First-principles data

Calculations on Ag₁₅Mg₄Sn (space group P4/mmm) with DFT-r2SCAN yield a smallest silver–silver separation d_min of 2.90 Å, a minimum Mg–Ag interatomic distance of 2.90 Å and a minimum Ag–Sn interatomic distance of 2.94 Å.